Calculated properties

Cd₄SeS₃ (R3m, No. 160)
functional: r2SCAN and r2SCAN+rVV10
maximum polar-mode LO frequency ωLO: 298 cm-1

PdTl₂ClBr₃(010) (Amm2, No. 38), 15.2 Å slab
functional: DFT-HSE06
mean NN distance: 2.656 Å
film thickness measured between the outermost atomic centers: 15.37 Å
separation of the closest pair of atoms: 2.308 Å

Nb₂Cu₃O₈ (P1̄, No. 2), for T = 300 K
functional: DFT-r2SCAN
third-order force as a percentage of the second-order force for classical thermal displacements: 16
percentage share of four-phonon interactions in the scattering of heat-conducting phonons: 15
off-diagonal contribution to lattice thermal conductivity in percent: 12

Cs2ThSnTe4 (P2/m)
functional: r2SCAN+rVV10
formation energy relative to the convex hull: 4 meV per atom
cohesive energy per atom: 3.85 eV per atom
ρ: 5.67 g/cm3
energy of formation including the spin-orbit interaction: -1.169 eV per atom

IrNiAgF₆ (P3̄1c, No. 163)
functional: r2SCAN+U
paramagnetic Curie temperature θp: -1.5 K

Zr4MnCu (I422), (100) surface
functional: DFT-r2SCAN
surface energy σ: 1.76 J/m^2

Zr₈C₃N₄ (C2/m, No. 12)
functional: DFT-r2SCAN
remark: metallic, and in good metals electrons carry most of the heat
electronic thermal conductivity from the Wiedemann–Franz law at 300 K: 31 W m-1 K-1
ratio of bulk to shear moduli (K/G): 1.44
longitudinal wave velocity: 8.00 km s⁻¹
shear wave velocity: 4.81 km s⁻¹
vm: 5.32 km s⁻¹
Debye temperature (ΘD): 667 K
κL,min: 1.7 W m-1 K-1

Pd5Au2Zn (I4/mmm)
functional: DFT-r2SCAN
EFG tensor eigenvalue Vzz for Zn: -0.46 ×10²¹ V/m²
quadrupole asymmetry parameter for zinc: 0.00
Zn NQCC (absolute value): 1.34 MHz
highest NQR transition frequency for Zn: 0.403 MHz

GaPd₆Ni (P4/mmm, No. 123), double counting: fixed, bands: pbesol, kelvin: 600
functional: PBEsol+DMFT at 600 K with a fixed double counting
magnetic-ion character at the poorer band edge in DMFT, set to 0 if gapless or if a wide band determines the gap: 0.00 %

Rh₂SrB₂N(112) (I4/mmm, No. 139), outermost layer B, subsurface SrRh₂N
functional: DFT-r2SCAN
WF: 3.61 eV

GaRuVTa (F4̄3m, No. 216)
functional: DFT-r2SCAN
Fermi-level density of states: 0.11 per eV per atom

IrO₂(100) (P4₂/mnm) on MnAs(101̄0) (P6₃/mmc)
functional: r2SCAN+rVV10
work of separation: 2.26 J/m^2
shortest nearest-neighbour distance across the interface: 1.83 Å
Φ(IrO₂) − Φ(MnAs): 1.35 eV

RbCdCl₃ (rubidium cadmium chloride) (Pnma, No. 62), substitutional O impurity at the Cl site, on the 4c site with fractional coordinates (0.47, 0.25, 0.1)
functional: r2SCAN+rVV10 with HSE06 band edges
transition level ε(0/+) measured from the VBM: 1.14 eV
transition level ε(0/+) measured down from the CBM: 3.98 eV
transition level ε(−/0) measured from the VBM: 2.14 eV
transition level ε(−/0) measured down from the CBM: 2.98 eV

AgK₅O₂S (P4/mmm, No. 123)
functional: r2SCAN+rVV10 shifted to the HSE06 gap
RI (long-wavelength limit): 1.74
ε_inf: 3.03
n at 589 nm: 1.80
Δn(λ → ∞): 0.074
birefringence at 589 nm: 0.092
Abbe number Vd: 15

RbIO₄ (rubidium periodate) (I4₁/a, No. 88), substitutional Ba impurity at the Rb site, host decomposition products as atomic reservoirs
functional: r2SCAN with HSE06 band edges
remark: further charges may be stable
charge-state +1 formation energy (EF at the VB maximum): -2.83 eV

CaNb₂O₄(100) (Pbcm) on top of CaS(100) (Fm3̄m)
functional: r2SCAN+rVV10 with HSE06 band edges
valence-band edge of CaNb₂O₄ above that of CaS: 2.78 eV
conduction-band edge of CaNb₂O₄ above that of CaS: 1.48 eV

Al5AsSb4 (Imm2)
functional: PET-MAD-S 1.6 (machine-learned potential)
lowest optical-branch frequency at the BZ center (negative for an imaginary mode): 53.87 cm-1
directionally averaged lattice thermal conductivity κL at 300 K: 29.05 W m-1 K-1
average lattice thermal conductivity of the isotopically pure crystal at 300 K: 29.63 W m-1 K-1

SnAgLa₃S₇ (P6₃, No. 173)
functional: DFT-r2SCAN
dν/dP of the highest-wavenumber mode: 5.3 cm-1/GPa
mode Grüneisen parameter γ of the highest optical phonon: 0.83
lowest mode gamma of vibrations at 50 cm-1 or higher: 0.44
bulk modulus: 61 GPa

ZnHg2Te3 (Cmc21)
functional: PBEsol+D3
calculated bandgap: 0.22 eV

Sn₂CaSe₄ (Cmcm, No. 63)
functional: r2SCAN+rVV10
abs. cross section per particle volume (small sphere in water, 400–700 nm): 7.3 μm²/μm³
abs. cross section per particle volume (small sphere in water, 700–1350 nm): 6.9 μm²/μm³

LuCsS₂ (R3̄m, No. 166)
functional: DFT-HSE06
ε_inf: 4.59
refr. index: 2.14
birefringence: 0.099
sub-bandgap reflectance: 0.132
αe: 14.2 Å³ per formula unit

PrAsO4 (I41/amd), temperature: 300, mass of: Pr, mass: 209.0
functional: Boltzmann equation in r2SCAN, with Pr's mass set to 209
average lattice thermal conductivity at 300 K (BTE, r2SCAN) with the atomic mass of one element changed: 10.50 W m-1 K-1
phonon thermal conductivity κph in the highest-κ direction at 300 K, from the Boltzmann equation with r2SCAN and a modified mass for one element: 12.49 W m-1 K-1
lattice thermal conductivity along the least conductive direction at 300 K (BTE, r2SCAN, one element's atomic mass modified): 9.50 W m-1 K-1
lattice thermal conductivity anisotropy κ_max/κ_min at 300 K with one element's mass changed (BTE, r2SCAN): 1.31
mean phonon thermal conductivity of the isotopically pure crystal at 300 K from the Boltzmann transport equation in r2SCAN, with the mass of one element altered: 10.51 W m-1 K-1
mean relative phonon linewidth at 300 K (BTE, r2SCAN, one element's mass changed): 1.40 %

Zn₀.₆₁In₀.₃₂Al₀.₀₇Ox glass
functional: r2SCAN+rVV10
remark: a learned potential made the glass
mass density: 5.957 g/cm3
Young's modulus: 99.569 GPa
mean cationic coordination number ⟨CN⟩: 4.621
average distance between bonded atoms: 2.039 Å
formation energy per atom (E_form): -1.746 eV per atom

Gd₂BaS₄ (Pnma, No. 62), for T = 600 K
functional: r2SCAN+rVV10
lattice thermal conductivity: 1.6 W m-1 K-1
lattice thermal conductivity without isotope scattering: 1.6 W m-1 K-1
lattice thermal conductivity of a polycrystal with 100 nm grains: 1.3 W m-1 K-1
lattice component of thermal diffusivity: 1.0 mm²/s
volumetric specific heat at constant volume: 1.57 MJ/(m³ K)
anharmonic phonon line width in % of frequency (heat-capacity-weighted average): 3.9